DFT results

- diamond cubic Si, Cl_i-C_Si pair: HSE06 hybrid DFT (remark: the host may rearrange around C_Si–Cl_i(0)) (+/0) charge transition level above the VBM 0.94 eV, (+/0) charge transition level below the CBM 0.20 eV, (0/-) charge transition level above the VBM 1.11 eV, (0/-) charge transition level below the CBM 0.03 eV
- Ruddlesden–Popper Sr3Ti2O7 (I4/mmm), interstitial Ti: HSE06 hybrid DFT (remark: further charges may be stable) (4+/3+) charge transition level above the VBM 3.44 eV, (4+/3+) charge transition level below the CBM 0.02 eV, (3+/2+) charge transition level above the VBM 3.46 eV, (3+/2+) charge transition level below the CBM 0.00 eV, (2+/+) charge transition level above the VBM 3.46 eV, (2+/+) charge transition level below the CBM 0.00 eV
- Mg3 Mo1 N4 (Pmn21), O_N center, site 4b, x/a = 0.23, y/b = 0.68, z/c = 0.6: HSE06 hybrid DFT (+/0) charge transition level above the VBM 3.19 eV, (+/0) charge transition level below the CBM 1.07 eV
- K2LiGaF6 (Fm-3m), interstitial H: r2SCAN with HSE06 band edges (+/-) charge transition level above the VBM 6.43 eV, (+/-) charge transition level below the CBM 2.60 eV
- C1 F1 K3 O3 (R-3c), Sr_K center: DD-RSH-CAM (remark: further charges may be stable) (+/0) charge transition level above the VBM 8.06 eV, (+/0) charge transition level below the CBM 1.19 eV, (0/-) charge transition level above the VBM 8.44 eV, (0/-) charge transition level below the CBM 0.80 eV
- 4H-SiC, P_Si-B_C pair: r2SCAN meta-GGA (+/0) charge transition level above the VBM -0.10 eV
- In2TeSe4 (I4/m), F on Se's site: HSE06 hybrid DFT (+/-) charge transition level above the VBM 1.33 eV, (+/-) charge transition level below the CBM 0.72 eV
- β-Si3N4 (P63/m), Ge on Si's site next to a vacancy of N: r2SCAN meta-GGA (3+/+) charge transition level above the VBM -0.47 eV, (+/0) charge transition level above the VBM 1.95 eV, (0/-) charge transition level above the VBM 2.41 eV, (-/2-) charge transition level above the VBM 4.04 eV, (2-/3-) charge transition level above the VBM 4.09 eV
- In2 Se4 Sr1 (Fddd), Mg_In center, Wyckoff site 32h, x = 0.09, y = 0.0, z = 0.95: r2SCAN+rVV10 with HSE06 band edges (remark: further charges may be stable) (0/-) charge transition level above the VBM 0.51 eV, (0/-) charge transition level below the CBM 2.04 eV
- orthorhombic LaGaO3, H_i center: r2SCAN with HSE06 band edges (+/-) charge transition level above the VBM 4.16 eV, (+/-) charge transition level below the CBM 1.26 eV
- ZrO2 (P42/nmc), interstitial Fe: HSE06 hybrid DFT (remark: further charges may be stable) (4+/3+) charge transition level above the VBM 1.81 eV, (4+/3+) charge transition level below the CBM 3.92 eV, (3+/2+) charge transition level above the VBM 2.52 eV, (3+/2+) charge transition level below the CBM 3.20 eV, (+/0) charge transition level above the VBM 5.24 eV, (+/0) charge transition level below the CBM 0.48 eV
- Tm6UO12 (R-3), Mg on Tm's site: r2SCAN with HSE06 band edges (remark: 4f levels left out) (0/-) charge transition level above the VBM 1.23 eV, (0/-) charge transition level below the CBM 2.49 eV
- Ba2Mg(BO3)2 (R-3m), N on O's site: DD-RSH-CAM (+/0) charge transition level above the VBM 2.15 eV, (+/0) charge transition level below the CBM 6.32 eV, (0/-) charge transition level above the VBM 4.22 eV, (0/-) charge transition level below the CBM 4.24 eV
- Ba4Ga2O7 (P21/c), interstitial Ga: HSE06 hybrid DFT (3+/+) charge transition level above the VBM 2.71 eV, (3+/+) charge transition level below the CBM 2.33 eV, (+/-) charge transition level above the VBM 4.01 eV, (+/-) charge transition level below the CBM 1.03 eV, (-/2-) charge transition level above the VBM 4.06 eV, (-/2-) charge transition level below the CBM 0.98 eV
- Cd5 S4 Se1 (R3m), Se_i center: r2SCAN+rVV10 with HSE06 band edges (2+/+) charge transition level above the VBM 0.05 eV, (2+/+) charge transition level below the CBM 1.66 eV, (+/0) charge transition level above the VBM 0.34 eV, (+/0) charge transition level below the CBM 1.37 eV
- Ba2GeS4 (Pnma), Sb on Ge's site: DD-RSH-CAM (remark: The perfect crystal gains by a distortion that a defect or a carrier set off in another calculation, so it is probably unstable at 0 K, and these numbers are for the undistorted form) (+/-) charge transition level above the VBM 2.06 eV, (+/-) charge transition level below the CBM 2.02 eV
- alpha-GaN, v_Ga-Mn_Ga pair: HSE06 hybrid DFT (-/2-) charge transition level above the VBM 1.82 eV, (-/2-) charge transition level below the CBM 1.38 eV, (2-/3-) charge transition level above the VBM 2.33 eV, (2-/3-) charge transition level below the CBM 0.87 eV
- wurtzite ZnO (P63mc), Ti_Zn center: r2SCAN with HSE06 band edges (remark: further charges may be stable) (2+/+) charge transition level above the VBM 2.40 eV, (2+/+) charge transition level below the CBM 0.13 eV, (+/0) charge transition level below the CBM 0.03 eV
- Cs1 Ho1 K2 O8 P2 (P-3m1), K_Ho center: r2SCAN with HSE06 band edges (remark: further charges may be stable; 4f levels left out) (-/2-) charge transition level above the VBM 2.35 eV, (-/2-) charge transition level below the CBM 4.45 eV
- anti-bixbyite Mg3As2, As_i center: DD-RSH-CAM (remark: further charges may be stable) (0/-) charge transition level above the VBM 1.10 eV, (0/-) charge transition level below the CBM 1.22 eV
- Mg3(BO3)2 (Pnnm), Be on B's site: HSE06 hybrid DFT (+/0) charge transition level above the VBM 0.85 eV, (+/0) charge transition level below the CBM 6.42 eV, (0/-) charge transition level above the VBM 1.46 eV, (0/-) charge transition level below the CBM 5.81 eV
- B1 H4 Na1 (P42/nmc), Si_B center: r2SCAN with HSE06 band edges (+/0) charge transition level above the VBM 5.14 eV, (+/0) charge transition level below the CBM 2.47 eV, (0/-) charge transition level above the VBM 5.15 eV, (0/-) charge transition level below the CBM 2.47 eV
- Cd1 F6 Sn1 (R-3), F_i center: r2SCAN with HSE06 band edges (+/0) charge transition level above the VBM 1.28 eV, (+/0) charge transition level below the CBM 4.98 eV, (0/-) charge transition level above the VBM 2.40 eV, (0/-) charge transition level below the CBM 3.85 eV
- monoclinic HfO2, W_Hf-C_O pair: HSE06 hybrid DFT (remark: C_O–W_Hf(+5) has rearranged away from the named sites; the host may rearrange around C_O–W_Hf(+4); C_O–W_Hf can rearrange into a lower defect) (5+/4+) charge transition level above the VBM 2.06 eV, (5+/4+) charge transition level below the CBM 3.63 eV